DFT results

MACE-MPA-0 (machine-learned potential) run on MgPt₆Si (P4/mmm) finished: cell volume (Z = 1) = 120.9 Å³, volume per atom = 15.12 Å³